First-principles data

| Formula | Space group | Method | Result |
|---|---|---|---|
| CuAu-ordered GaAlAs2 | P-4m2, tetragonal | HSEsol | cell volume V 89.64 Å³; number of formula units Z 1 |
| La2Ir4AlSi3 | P-4m2 | r2SCAN | cell volume V (10 atoms) 178.1 Å³ |
| IrNiSi | Amm2 | RPBE | cell volume V (Z = 6) 238.6 Å³ |
| NbMo2Pt | P4/mmm | PET-MAD-S 1.6 (machine-learned potential) | cell volume V 64.17 Å³; number of atoms in the cell 4 |